{"compound": "Pt5 Sn5 Ta4", "space_group": "#82", "method": "HSE06 hybrid DFT", "computed direct band gap [eV]": 1.91, "computed band-gap energy (incl. SOC) [eV]": 1.42, "computed direct gap E_g,dir with spin-orbit coupling included [eV]": 1.84}
{"compound": "Cu2 F7 K1 Tl2", "space_group": "#139", "method": "r2SCAN+U", "largest sphere-integrated spin magnetic moment [Bohr magnetons]": 0.79}
{"compound": "Ca1 Cu1 La1 Se3", "space_group": "#63", "method": "r2SCAN+rVV10", "modulus of rigidity [GPa]": 22.7, "Young modulus [GPa]": 59.2, "ν": 0.31, "mass per unit volume [g/cm³]": 5.34, "bulk modulus of elasticity [GPa]": 50.4, "universal anisotropy index (5G_V/G_R + K_V/K_R − 6)": 1.7}
{"compound": "In1 O3 Y1", "space_group": "#167", "system": "p-type carriers", "method": "r2SCAN+SOC", "Seebeck coefficient at room temperature and a carrier concentration of 1e+18 cm⁻³ [μV/K]": 722, "Seebeck coefficient at room temperature and a carrier concentration of 1e+19 cm⁻³ [μV/K]": 524, "Seebeck coefficient at room temperature and a carrier concentration of 1e+20 cm⁻³ [μV/K]": 328, "Seebeck coefficient at room temperature and a carrier concentration of 1e+21 cm⁻³ [μV/K]": 143}
{"compound": "O6 Pu1 Rb2 Tl1", "space_group": "#139", "method": "r2SCAN shifted to the HSE06 gap", "direct optical absorption onset E_onset at 1 μm⁻¹ [eV]": 3.27, "computed onset–gap separation (E_onset − E_gap) [eV]": 0.41, "direct optical absorption onset E_onset at 10 μm⁻¹ [eV]": 3.44, "direct absorption coefficient at 589 nm [per μm]": 0.00, "theoretical maximum power conversion efficiency of a 0.5 μm thick solar cell from direct absorption [%]": 3.0}
{"compound": "Si2 Y3 Zn9", "space_group": "#71", "method": "r2SCAN meta-GGA", "absorption cross section per unit volume of a small sphere in water from 400 to 700 nm [μm²/μm³]": 13, "absorption cross section per unit volume of a small sphere in water from 700 to 1350 nm [μm²/μm³]": 5.1}
{"compound": "O2 Sb2 Se1", "space_group": "#71", "system": "at p = 0.5 GPa", "method": "HSE06 hybrid DFT", "remark": "doubtful", "computed VBM–CBM gap [eV]": 0.2}
{"compound": "Al1 La9 Sn2(100) slab", "space_group": "#123", "system": "La₃AlSn₂ termination above 6 La", "method": "r2SCAN meta-GGA", "work function φ [eV]": 2.6}
{"compound": "In1 Ti1", "space_group": "#51", "method": "vdW-DF-C09", "Fermi velocity averaged over the Fermi surface [10⁵ m/s]": 2.278}
{"compound": "TiNbWAl9", "space_group": "Cm", "method": "DFT-LDA", "electronic density of states near the Fermi level (within about 0.4 eV) [states/eV per atom]": 0.286}
{"compound": "Zr4Ru5In", "space_group": "P4/mmm", "method": "r2SCAN meta-GGA", "bare intraband plasma frequency ħω_p [eV]": 4.05, "minimum Drude plasma frequency over polarization directions [eV]": 3.26, "lowest plasmon energy [eV]": 12.63, "α_s (opaque sample) [%]": 47, "light transmittance τ_v of a 10 nm layer [%]": 21, "width of the hyperbolic region [eV]": 0.00}
{"compound": "Ca1 Cu10 In1", "space_group": "#47", "method": "r2SCAN meta-GGA", "Ca 3d partial density of states at the Fermi level per eV per Ca atom": 0.29, "Cu 3d partial density of states at the Fermi level per eV per Cu atom": 0.11, "In 5s partial density of states at the Fermi level per eV per In atom": 0.12, "In 5p partial density of states at the Fermi level per eV per In atom": 0.79}
{"compound": "Ge2 Pt1 Sr2", "space_group": "#12", "method": "r2SCAN meta-GGA", "real part of the relative permittivity at 633 nm": 2.9, "imaginary part of the dielectric function at 633 nm": 14}
{"compound": "Bi2 Mn1 Ni1 O6", "space_group": "#15", "method": "r2SCAN+U", "root-mean-square displacement of manganese atoms along a at 298 K [Å]": 0.059, "RMS atomic displacement (Mn, b axis, 298 K) [Å]": 0.057, "root mean square atomic displacement (Mn, ∥ c, 298 K) [Å]": 0.057, "root-mean-square displacement of oxygen atoms along a at 298 K [Å]": 0.086, "RMS atomic displacement (O, b axis, 298 K) [Å]": 0.084, "root mean square atomic displacement (O, ∥ c, 298 K) [Å]": 0.087}
{"compound": "Cr8 F48 Mo7 W1", "space_group": "#148", "method": "r2SCAN+U", "remark": "the magnetic order is undecided", "net magnetic moment μ [μB/atom]": 0.0}
{"compound": "Ga2 Rh3 Zr1", "space_group": "#164", "method": "r2SCAN meta-GGA", "interband ε_2 averaged over 800–2500 nm": 23}